Calculated properties

We ran HSE06 on a defect pair of a substitutional Ba impurity at the Hf site and a substitutional Si impurity at the Hf site in monoclinic hafnium oxide [P21/c, #14] (remark: the host may rearrange around Ba_Hf–Si_Hf(0); the host may rearrange around Ba_Hf(0)) and found that its association energy (positive if bound) for (Ba_Hf-Si_Hf) (q = 0) formed from Ba_Hf (q = 0) + Si_Hf (q = 0) is 2.06 eV. When a vacancy of Zn next to a vacancy of Zn in InGaZnO4 [P2/m] (an ordered alloy) is calculated with HSE06 (remark: v_Zn–v_Zn(0) can rearrange into a lower defect; v_Zn–v_Zn can rearrange into a lower defect; the host may rearrange around v_Zn(+1); a lower state of v_Zn(+1) may be missing), the association energy (positive if bound) for (Vac_Zn-Vac_Zn) (q = 0) formed from Vac_Zn (q = -1) + Vac_Zn (q = +1) is 1.90 eV.